Simulation summary

Formula & Symmetry & Method & Result \\
\hline
tetragonal MgScHf & P4/nmm & DFT-HSE06 & conventional cell volume (6 atoms) 139.7 Å³ \\
monoclinic Au$_2$MgGeS$_3$Se & Cm & PET-MAD-S 1.6 (machine-learned potential) & volume of the conventional unit cell (16 atoms) 363.6 Å³ \\
orthorhombic CaAu$_4$In & Cmmm & DFT-r2SCAN & unit cell volume (Z = 2) 255.7 Å³ \\
cubic PtSbTe & P2$_1$3 & DFT-r2SCAN & unit cell volume 287.8 Å³; number of atoms in the cell 12; volume per atom 23.98 Å³ \\